Task: estimate the PET-MAD-S 1.6 (machine-learned potential) result for BaHg2P2 (P-3m1).
Answer: volume 26 Å³/atom

Q: What does r2SCAN give for orthorhombic LaRh (Cmcm)?
A: The states at the Fermi level is 0.34 per eV per atom.

Task: estimate the r2SCAN result for cubic HfPtZn2 (F-43m).
Answer: volume 16 Å³/atom

Task: estimate the r2SCAN result for YCuGa (C2/m).
Answer: resistivity times mean free path along worst axis 24.1 ×10⁻¹⁶ Ω m²

Task: estimate the HSEsol+SOC result for ZnInAl (P4/nmm).
Answer: calculated band gap 0.0 eV

Task: estimate the r2SCAN+rVV10 result for monoclinic Tl2YBiSe4 (P2/m).
Answer: energy above hull 3 meV/atom, cohesive energy 3.85 eV/atom, density 7.30 g/cm³ and formation energy with spin-orbit coupling -0.980 eV/atom

Task: estimate the r2SCAN result for tetragonal Ca2NiN2 (I4/mmm) (for T = 600 K).
Answer: median free path (heat carriers) 15 nm, median speed (heat carriers) 3.3 km/s and median lifetime (heat carriers) 4.2 ps

Task: estimate the HSE06 result for kesterite Ag2ZnGeS4 (I-4) (lattice parameters set to Ag2ZnSiS4 values).
Answer: lowest optical phonon at the zone centre (negative if imaginary) 31.17 cm⁻¹